Computed values

r²SCAN gives the strontium osmium ruthenium oxide SrOsRuO6 [P312, no. 149] a unit cell volume (9 atoms) of 123.8 Å³.

r²SCAN predicts that TbY2AuZn2 intermetallic [P-3m1, no. 164] has a unit cell volume of 137.0 Å³ and a number of formula units Z of 1.

DFT-LDA predicts that Cs2SrSn2Se2S2 [C2/m] has a unit cell volume (18 atoms) of 556.1 Å³ and a volume per atom of 30.89 Å³.

GGA-PBEsol predicts that Ga3BP3Sb [P3m1] has a unit cell volume of 157.0 Å³, a number of formula units Z of 1 and a volume per atom of 19.63 Å³.